Calculated properties

Task: estimate the OFR2 result for orthorhombic Na3LiCl4 (space group Imm2) (remark: doubtful: the cell isn't fully relaxed).
Answer: unit-cell volume 387.4 Å³, number of formula units Z 2 and volume per atom 24.21 Å³

Task: estimate the PET-OMAD-S (machine-learned potential) result for orthorhombic BaAg2Pd (space group Cmcm).
Answer: unit-cell volume 386.1 Å³ and number of atoms in the cell 16